With r2SCAN, we obtain for SrCaAgGa (F-43m) a plasma frequency of 4.84 eV, an RMS Fermi velocity of 5.99 ×10⁵ m/s and a product of resistivity and mean free path of 13.2 ×10⁻¹⁶ Ω m².
Calculations on SnAlZr₂ (#11) with r2SCAN yield a plasma frequency of 3.35 eV, an RMS Fermi velocity of 4.48 ×10⁵ m/s, a product of resistivity and mean free path of 20.2 ×10⁻¹⁶ Ω m², a lowest plasma frequency ωp of 2.60 eV, an ωp,max of 4.30 eV and a best-axis ρλ of 12.2 ×10⁻¹⁶ Ω m².